r2SCAN (on a learned potential's structures, which DFT didn't relax again where its forces were small, with any size correction from that potential's own relaxations) gives AlCrV2O6 (R3) (ion: Cu, by: interstitial, directions: 1) a migration barrier for interstitial Cu along the easiest path of 1.88 eV.